Task: estimate the PBEsol result for CaLaSe₂ (P4/mmm).
Answer: unit cell volume 105.9 Å³ and number of formula units Z 1

Task: estimate the r²SCAN result for Fe₄Ge₂Y (Pnnm).
Answer: unit cell volume 211.1 Å³, number of atoms in the cell 14 and volume per atom 15.08 Å³

Task: estimate the PBE result for Pt5InAs (P4/mmm).
Answer: unit cell volume (7 atoms) 119.5 Å³

Q: What does r²SCAN give for Li₃Nb₇O₁₉ (P6₃/m)?
A: The unit cell volume (58 atoms) is 673.4 Å³.

Q: What does r²SCAN give for Be₄N₄Th (I4₁/amd)?
A: The unit cell volume (36 atoms) is 345.2 Å³.

Task: estimate the r²SCAN result for Np₂O₆Tl (P4/nmm).
Answer: unit cell volume 312.3 Å³ and number of formula units Z 2

Task: estimate the r²SCAN result for AgHgHoZn (F-43m).
Answer: unit cell volume 319.5 Å³, number of atoms in the cell 16 and volume per atom 19.97 Å³

Task: estimate the HSE06 result for PdF₃ (palladium trifluoride) (R-3).
Answer: unit cell volume (hexagonal axes, Z = 6) 324.5 Å³

Q: What does PBEsol give for Co₂NbTi₃ (P4/mmm)?
A: The unit cell volume (Z = 1) is 84.41 Å³.

Task: estimate the PBE result for AlGaSb₂ (P3m1).
Answer: unit cell volume 241.0 Å³ and number of atoms in the cell 8

Task: estimate the TPSS result for TiTaNb2 (F-43m).
Answer: unit cell volume 283.2 Å³ and number of formula units Z 4

Task: estimate the PET-MAD-S 1.6+D3(BJ) (machine-learned potential) result for I₄Li₂NaTl (Cmmm).
Answer: unit cell volume 520.4 Å³, number of formula units Z 2 and volume per atom 32.53 Å³

Task: estimate the HSE06 result for 1T-zirconium diselenide.
Answer: unit cell volume 84.60 Å³ and number of formula units Z 1

Q: What does r2SCAN+rVV10 give for LaPd₂Te₂ (Pnma)?
A: The unit cell volume (Z = 4) is 486.6 Å³ and the volume per atom is 24.33 Å³.

Q: What does PET-OMat-S (machine-learned potential) give for MnSe (manganese selenide) (P6₃/mmc)?
A: The unit cell volume is 76.50 Å³ and the number of atoms in the cell is 4.

Task: estimate the PBE result for EuAsTe (Pnma).
Answer: unit cell volume (12 atoms) 331.3 Å³

Q: What does r2SCAN+rVV10+SOC give for Br₂Pb₂Te (R-3m)?
A: The unit cell volume (hexagonal axes, Z = 3) is 519.9 Å³.

Task: estimate the PBEsol result for Ni₁₂PdSn₃ (P4/mmm).
Answer: unit cell volume 195.2 Å³ and number of atoms in the cell 16

Task: estimate the PBEsol result for Al₅AuNi₂ (P2).
Answer: unit cell volume 111.5 Å³ and number of formula units Z 1

Q: What does r²SCAN give for AlCaO₆SmTi (Pc)?
A: The unit cell volume (Z = 2) is 216.2 Å³ and the volume per atom is 10.81 Å³.

Q: What does HSE06 give for Ag₂La₄MgZn (R-3m)?
A: The unit cell volume (hexagonal axes, 24 atoms) is 692.4 Å³ and the volume per atom is 28.85 Å³.

Task: estimate the PET-OMat-S (machine-learned potential) result for B₃Nb (R-3m).
Answer: unit cell volume (hexagonal axes, Z = 6) 218.3 Å³

Task: estimate the PBEsol result for Al₂In₂NSb₃ (P3m1).
Answer: unit cell volume 213.9 Å³ and number of atoms in the cell 8

Q: What does r2SCAN+D3(BJ) give for Bi (Im-3m)?
A: The unit cell volume (2 atoms) is 60.73 Å³.

Task: estimate the PBE result for IrO₄Ti (I-4m2).
Answer: unit cell volume 147.4 Å³ and number of atoms in the cell 12

Task: estimate the r2SCAN+rVV10 result for GaOCl (gallium oxychloride) (Pca2₁).
Answer: unit cell volume (12 atoms) 234.1 Å³ and volume per atom 19.51 Å³

Task: estimate the PET-OMat-S+D3(BJ) (machine-learned potential) result for rutile GeO2 (P42/mnm).
Answer: unit cell volume 57.54 Å³ and number of formula units Z 2

Q: What does PBEsol give for MoNiPt₂ (P4/mmm)?
A: The unit cell volume (Z = 1) is 55.37 Å³.

Q: What does PET-MAD-S 1.6 (machine-learned potential) give for CuGeIn₂Sr (I4mm)?
A: The unit cell volume is 228.5 Å³ and the number of atoms in the cell is 10.

Q: What does r²SCAN give for HfMo₂Si₄Ti (Pmm2)?
A: The unit cell volume (8 atoms) is 124.6 Å³.

Task: estimate the LAK result for CuInC4N4 (P-43m).
Answer: unit cell volume 226.5 Å³, number of atoms in the cell 10 and volume per atom 22.65 Å³

Q: What does HSE06 give for SSb₂Sc₃ (Immm)?
A: The unit cell volume is 271.4 Å³ and the number of formula units Z is 2.